Calculated properties

Calculations on La2FeAlO6 (R-3) with r2SCAN+U yield a rms displacement along one axis at 0 K (La) of 0.033 Å, a rms displacement along one axis at 0 K (Fe) of 0.036 Å, a rms displacement along one axis at 0 K (Al) of 0.042 Å and a rms displacement along one axis at 0 K (O) of 0.058 Å.

With r2SCAN, we obtain for CaAg2Se2 (P-3m1) a rms displacement along one axis at 0 K (Ag) of 0.052 Å, a rms displacement along one axis at 0 K (Ca) of 0.055 Å and a rms displacement along one axis at 0 K (Se) of 0.044 Å.